{"formula": "Rh(NO2)3", "sg": "R3", "xc": "derived from VASP (r2SCAN) and from the RPA on formation and cohesion (on r2SCAN's orbitals)", "absolute difference between the RPA and DFT formation energies [eV per atom]": 0.15}